When Ag3Zn2In (Pmmn) is calculated with r2SCAN, the Ag 4d projected DOS at the Fermi level (states/eV per Ag atom) is 0.036, the Zn 3d projected DOS at the Fermi level (states/eV per Zn atom) is 0.006, the In 5s projected DOS at the Fermi level (states/eV per In atom) is 0.080 and the In 5p projected DOS at the Fermi level (states/eV per In atom) is 0.39.
When Ta2V3Sn (P63/mmc) is calculated with r2SCAN, the Ta 5d projected DOS at the Fermi level (states/eV per Ta atom) is 1.03, the V 3d projected DOS at the Fermi level (states/eV per V atom) is 1.48, the Sn 5s projected DOS at the Fermi level (states/eV per Sn atom) is 0.049 and the Sn 5p projected DOS at the Fermi level (states/eV per Sn atom) is 0.21.
When MgCu2Al (Fm-3m) is calculated with r2SCAN, the Cu 3d projected DOS at the Fermi level (states/eV per Cu atom) is 0.060 and the Al 3p projected DOS at the Fermi level (states/eV per Al atom) is 0.39.
We ran r²SCAN+rVV10 on Y2AlTe (Cmcm) and found that its Y 4d projected DOS at the Fermi level (states/eV per Y atom) is 0.94, its Al 3p projected DOS at the Fermi level (states/eV per Al atom) is 0.30, its Te 5s projected DOS at the Fermi level (states/eV per Te atom) is 0.005 and its Te 5p projected DOS at the Fermi level (states/eV per Te atom) is 0.091.
When Ba2Pd (Pnnm) is calculated with r2SCAN, the Ba 5d projected DOS at the Fermi level (states/eV per Ba atom) is 0.33 and the Pd 4d projected DOS at the Fermi level (states/eV per Pd atom) is 0.027.
We ran r2SCAN on CaNb6Sn6 (P6/mmm) and found that its Ca 3d projected DOS at the Fermi level (states/eV per Ca atom) is 0.21, its Nb 4d projected DOS at the Fermi level (states/eV per Nb atom) is 0.59, its Sn 5s projected DOS at the Fermi level (states/eV per Sn atom) is 0.017 and its Sn 5p projected DOS at the Fermi level (states/eV per Sn atom) is 0.15.
When HfTa5Ru6 (Cmmm) is calculated with r2SCAN, the Hf 5d projected DOS at the Fermi level (states/eV per Hf atom) is 0.67, the Ta 5d projected DOS at the Fermi level (states/eV per Ta atom) is 1.02 and the Ru 4d projected DOS at the Fermi level (states/eV per Ru atom) is 0.71.
We ran r2SCAN on Ta2Te (C2/m) and found that its Ta 5d projected DOS at the Fermi level (states/eV per Ta atom) is 0.54, its Te 5s projected DOS at the Fermi level (states/eV per Te atom) is 0.013 and its Te 5p projected DOS at the Fermi level (states/eV per Te atom) is 0.11.
We ran r²SCAN+U on Mn2IrO6 (Pnnm) and found that its Mn 3d projected DOS at the Fermi level (states/eV per Mn atom) is 0.044, its Ir 5d projected DOS at the Fermi level (states/eV per Ir atom) is 0.13 and its O 2p projected DOS at the Fermi level (states/eV per O atom) is 0.022.
We ran r2SCAN on HfTiCu4Al2 (P4/mmm) and found that its Hf 5d projected DOS at the Fermi level (states/eV per Hf atom) is 0.58, its Ti 3d projected DOS at the Fermi level (states/eV per Ti atom) is 1.04, its Cu 3d projected DOS at the Fermi level (states/eV per Cu atom) is 0.084 and its Al 3p projected DOS at the Fermi level (states/eV per Al atom) is 0.18.
We ran r2SCAN on Pd6AgAl (P4/mmm) and found that its Pd 4d projected DOS at the Fermi level (states/eV per Pd atom) is 1.02, its Ag 4d projected DOS at the Fermi level (states/eV per Ag atom) is 0.12 and its Al 3p projected DOS at the Fermi level (states/eV per Al atom) is 0.20.
When La2Pd3InAl4 (P-4m2) is calculated with r2SCAN, the La 5d projected DOS at the Fermi level (states/eV per La atom) is 0.97, the La 4f projected DOS at the Fermi level (states/eV per La atom) is 0.075, the Pd 4d projected DOS at the Fermi level (states/eV per Pd atom) is 0.21, the In 5s projected DOS at the Fermi level (states/eV per In atom) is 0.015, the In 5p projected DOS at the Fermi level (states/eV per In atom) is 0.28 and the Al 3p projected DOS at the Fermi level (states/eV per Al atom) is 0.59.
We ran r2SCAN on WMo4 (C2/m) and found that its W 5d projected DOS at the Fermi level (states/eV per W atom) is 0.38 and its Mo 4d projected DOS at the Fermi level (states/eV per Mo atom) is 0.47.
When Hf3C2As (P63/mmc) is calculated with r2SCAN, the Hf 5d projected DOS at the Fermi level (states/eV per Hf atom) is 0.41, the C 2p projected DOS at the Fermi level (states/eV per C atom) is 0.084, the As 4s projected DOS at the Fermi level (states/eV per As atom) is 0.011 and the As 4p projected DOS at the Fermi level (states/eV per As atom) is 0.26.
We ran r2SCAN on Ta2MoPd (P4/mmm) and found that its Ta 5d projected DOS at the Fermi level (states/eV per Ta atom) is 0.95, its Mo 4d projected DOS at the Fermi level (states/eV per Mo atom) is 0.36 and its Pd 4d projected DOS at the Fermi level (states/eV per Pd atom) is 0.42.
We ran r2SCAN on Hf5NbZn4 (P4/mmm) and found that its Hf 5d projected DOS at the Fermi level (states/eV per Hf atom) is 0.79, its Nb 4d projected DOS at the Fermi level (states/eV per Nb atom) is 1.67 and its Zn 3d projected DOS at the Fermi level (states/eV per Zn atom) is 0.013.
We ran r2SCAN on SrAu (P21/m) and found that its Sr 4d projected DOS at the Fermi level (states/eV per Sr atom) is 0.55 and its Au 5d projected DOS at the Fermi level (states/eV per Au atom) is 0.036.
When ScHf2Co (Pnma) is calculated with r2SCAN, the Sc 3d projected DOS at the Fermi level (states/eV per Sc atom) is 0.66, the Hf 5d projected DOS at the Fermi level (states/eV per Hf atom) is 0.82 and the Co 3d projected DOS at the Fermi level (states/eV per Co atom) is 0.51.
We ran r2SCAN on Ba2Mg5Zn4 (C2/m) and found that its Ba 5d projected DOS at the Fermi level (states/eV per Ba atom) is 0.99 and its Zn 3d projected DOS at the Fermi level (states/eV per Zn atom) is 0.005.
When Y6Mg5Ag (Cmmm) is calculated with r2SCAN, the Y 4d projected DOS at the Fermi level (states/eV per Y atom) is 1.56 and the Ag 4d projected DOS at the Fermi level (states/eV per Ag atom) is 0.12.
When Sc3Ir4P4 (Immm) is calculated with r2SCAN, the Sc 3d projected DOS at the Fermi level (states/eV per Sc atom) is 0.37, the Ir 5d projected DOS at the Fermi level (states/eV per Ir atom) is 0.37 and the P 3p projected DOS at the Fermi level (states/eV per P atom) is 0.17.
We ran r²SCAN+rVV10 on Sr2InSnSe5 (Cmc21) and found that its Sr 4d projected DOS at the Fermi level (states/eV per Sr atom) is 0.10, its In 5s projected DOS at the Fermi level (states/eV per In atom) is 0.072, its In 5p projected DOS at the Fermi level (states/eV per In atom) is 0.066, its Sn 5s projected DOS at the Fermi level (states/eV per Sn atom) is 1.03, its Sn 5p projected DOS at the Fermi level (states/eV per Sn atom) is 0.16 and its Se 4p projected DOS at the Fermi level (states/eV per Se atom) is 0.43.
When V4Fe5Al (P4/mmm) is calculated with r2SCAN, the V 3d projected DOS at the Fermi level (states/eV per V atom) is 0.62, the Fe 3d projected DOS at the Fermi level (states/eV per Fe atom) is 0.59 and the Al 3p projected DOS at the Fermi level (states/eV per Al atom) is 0.11.
When YRu2Ga2 (I4/mmm) is calculated with r2SCAN, the Y 4d projected DOS at the Fermi level (states/eV per Y atom) is 0.28, the Ru 4d projected DOS at the Fermi level (states/eV per Ru atom) is 0.67, the Ga 4s projected DOS at the Fermi level (states/eV per Ga atom) is 0.024 and the Ga 4p projected DOS at the Fermi level (states/eV per Ga atom) is 0.23.